Calculated properties

| compound | space group | method | remark | result |
|---|---|---|---|---|
| Ag5Cu | P4/mmm, tetragonal | PBEsol | - | compression modulus 124 GPa |
| Fe4Ni5 | I4/mmm, tetragonal | r2SCAN | - | compression modulus 198 GPa |
| MoPd5Zn4 | P4/mmm, tetragonal | r2SCAN | metallic, and in good metals electrons carry most of the heat | ratio of bulk modulus to shear modulus 2.36; longitudinal sound velocity 5.12 km/s; shear-wave speed cs 2.67 km/s; Debye-averaged speed of sound 2.98 km/s; ΘD 367 K; minimum lattice thermal conductivity κ_min 1.0 W m-1 K-1 |
| CaMgCrO4F | C2/c | r²SCAN+U | - | paramagnetic Curie–Weiss temperature 1.7 K |